r²SCAN run on SrNiRuGa2 (I-4m2) finished: real relative permittivity (n² − k²) at 633 nm = -4.4, dielectric loss factor ε″ at 633 nm wavelength = 15
r²SCAN with HSE06 band edges run on spurrite Ca5Si2O8(CO3), oxygen-site vacancy, Wyckoff 4e, fractional coordinates (0.03, 0.15, 0.62), defect formation energy minimized over allowed chemical potentials (remark: further charges may be stable) finished: midgap formation energy = 3.24 eV
r²SCAN run on Yb3TlN (Pm-3m) finished: R at λ = 450 nm = 37 %, R at λ = 550 nm = 33 %, R at λ = 633 nm = 34 %, R at λ = 650 nm = 34 %
r²SCAN shifted to the HSE06 gap run on CaGdAlO4 (I4mm) finished: E_onset (direct absorption, α = 1/μm) = 5.57 eV, computed absorption onset energy minus bandgap = 0.59 eV, E_onset (direct absorption, α = 10/μm) = 5.97 eV, direct absorption coefficient at 589 nm = 0.00 per μm, ideal solar cell efficiency η (thickness L = 0.5 μm, direct absorption) = 0.0 %
r²SCAN+rVV10 run on cubic CoSi(100) grown on cubic GeTe(100) finished: shortest nearest-neighbour distance across the interface = 2.48 angstrom, interface dipole (ID) = 0.25 eV
BSE on r²SCAN run on K2Cd(CO3)2 (R-3m) finished: C K-edge linear dichroism = 25.40 Mb, energy of the first C K-edge peak below the conduction band minimum (BSE) = 3.9 eV
r²SCAN run on La3InGe2 (Immm) finished: unsigned quadrupole coupling constant (QCC) of Ge = 26.7 MHz, frequency of the uppermost Ge NQR line = 4.09 MHz
r²SCAN+rVV10 run on CaHg3As6O18Br2 (P-1), (001) surface plane finished: valence band maximum below the vacuum level = 7.57 eV